Simulation summary

r²SCAN gives PtGe13Si17P (No. 1) an energy above the convex hull of 66 meV per atom, an atomisation energy per atom of 4.34 eV per atom, a density of states at the Fermi energy of 0.15 per eV per atom, a bare electronic specific heat coefficient γ of 11.2 mJ/(mol K²), a ρ_calc of 4.07 g/cc and a ΔHf (incl. SOC) of 0.002 eV per atom.
r²SCAN predicts that Ga6Zn6Mg (No. 71) has an energy above the convex hull of 97 meV per atom, an atomisation energy per atom of 2.07 eV per atom, a density of states at the Fermi energy of 0.28 per eV per atom, a bare electronic specific heat coefficient γ of 8.7 mJ/(mol K²) and a ρ_calc of 6.44 g/cc.
r²SCAN gives PuRu2Si2 (I4/mmm) an energy above the convex hull of 0.0 meV per atom, an atomisation energy per atom of 5.87 eV per atom, a density of states at the Fermi energy of 0.45 per eV per atom, a bare electronic specific heat coefficient γ of 5.25 mJ/(mol K²), a ρ_calc of 9.89 g/cc and a ΔHf (incl. SOC) of -0.832 eV per atom.
PBEsol gives Ru2ZrGe (No. 225) a softest optical mode frequency at q = 0 (negative if unstable) of 176.8 1/cm, a direction-averaged CLTE at 300 K of 7.376 10⁻⁶/K, a Grüneisen parameter at 300 K of 1.959, a Cp at 300 K of 94.60 J/(mol K) and a third-law entropy at 298.15 K of 119.72 J/(mol K).
r²SCAN predicts that scheelite-type VYO4 (No. 88) has a direction-averaged CLTE at 300 K of 6.289 10⁻⁶/K, a Grüneisen parameter at 300 K of 1.124, a Cp at 300 K of 111.00 J/(mol K) and a third-law entropy at 298.15 K of 106.56 J/(mol K). Measurements on VYO4 (I41/amd) find a linear thermal expansion coefficient of 7.3 10⁻⁶/K. Measurements on VYO4 (zircon, I41/amd) find a heat capacity of 115 J/(mol K) (298 K).
PET-OMAD-S (machine-learned potential) predicts that SrO (No. 194) has a softest optical mode frequency at q = 0 (negative if unstable) of 113.1 1/cm, a direction-averaged CLTE at 300 K of 11.64 10⁻⁶/K, a CTE perpendicular to c at 300 K of 9.371 10⁻⁶/K, a linear expansion coefficient α∥c at 300 K of 16.19 10⁻⁶/K, a Grüneisen parameter at 300 K of 1.347 and a Cp at 300 K of 45.44 J/(mol K). As measured, SrO (Fm-3m) has a linear thermal expansion coefficient of 13.9 10⁻⁶/K (293 to 1473 K) and a heat capacity of 45.41 J/(mol K) (298.15 K). As measured, SrO (NaCl structure, Fm-3m) has a Grüneisen parameter of 1.68 (thermodynamic). As measured, SrO (NaCl type, Fm-3m) has a linear thermal expansion coefficient of 13.5 10⁻⁶/K. As measured, SrO (cubic, Fm-3m) has a linear thermal expansion coefficient of 13.95 10⁻⁶/K (298 to 1473 K).
r²SCAN gives Zn4Cu4Zr3 (No. 71) an energy above the convex hull of 81 meV per atom, an atomisation energy per atom of 3.70 eV per atom, a density of states at the Fermi energy of 0.57 per eV per atom, a bare electronic specific heat coefficient γ of 14.9 mJ/(mol K²) and a ρ_calc of 7.73 g/cc.
r²SCAN gives KHoMo2O8 (Pbcn) a heat capacity at 50 K and constant volume of 53 J/(mol K), a heat capacity at 100 K and constant volume of 116 J/(mol K), a heat capacity at 200 K and constant volume of 188 J/(mol K), a heat capacity at 298 K and constant volume of 227 J/(mol K), a heat capacity at 600 K and constant volume of 274 J/(mol K) and a heat capacity at 1000 K and constant volume of 289 J/(mol K).
PBEsol+DMFT gives InCoSc2(110) surface (No. 123) (t_film = 4.5 Å) a Sommerfeld parameter γ of 8.140 mJ/(mol K²).
r2SCAN+U predicts that Mo2ZnO4 (No. 227) has a heat capacity at 50 K and constant volume of 18.2 J/(mol K), a heat capacity at 100 K and constant volume of 51.8 J/(mol K), a heat capacity at 200 K and constant volume of 105.0 J/(mol K), a heat capacity at 298 K and constant volume of 134.4 J/(mol K), a heat capacity at 600 K and constant volume of 162.4 J/(mol K) and a heat capacity at 1000 K and constant volume of 170.1 J/(mol K).
r²SCAN predicts that Mn6Ge2N (No. 115) has an energy above the convex hull of 20 meV per atom, an atomisation energy per atom of 3.82 eV per atom, a density of states at the Fermi energy of 0.52 per eV per atom, a bare electronic specific heat coefficient γ of 11.07 mJ/(mol K²) and a ρ_calc of 6.58 g/cc.
r²SCAN predicts that Ga2Zn3Y (No. 71) has an energy above the convex hull of 92 meV per atom, an atomisation energy per atom of 2.72 eV per atom, a density of states at the Fermi energy of 0.22 per eV per atom, a bare electronic specific heat coefficient γ of 3.18 mJ/(mol K²) and a ρ_calc of 6.61 g/cc.
r2SCAN+rVV10, quasi-harmonic to first order, at constant pressure, with the electrons' part, if any gives Li11NaP4 (No. 156) a heat capacity at constant pressure at 300 K (r2SCAN) of 346 J/(mol K).
r²SCAN predicts that CoHf2 (No. 62) has an energy above the convex hull of 51 meV per atom, an atomisation energy per atom of 6.04 eV per atom, a density of states at the Fermi energy of 0.73 per eV per atom, a bare electronic specific heat coefficient γ of 5.16 mJ/(mol K²), a ρ_calc of 12.86 g/cc and a ΔHf (incl. SOC) of -0.231 eV per atom.
r²SCAN gives OsAlNa2O6 (No. 225) an energy above the convex hull of 37 meV per atom, an atomisation energy per atom of 4.99 eV per atom, a density of states at the Fermi energy of 0.27 per eV per atom, a bare electronic specific heat coefficient γ of 6.3 mJ/(mol K²), a ρ_calc of 5.71 g/cc and a ΔHf (incl. SOC) of -1.902 eV per atom.
r²SCAN gives Mo–Ti–W–B amorphous alloy (54 at.% Mo, 10 at.% Ti, 6 at.% W and 30 at.% B) (remark: a learned potential made the glass) a phonon entropy Sph (T = 300 K) of 2.97 k_B per atom and a ZPE of 53.2 meV per atom.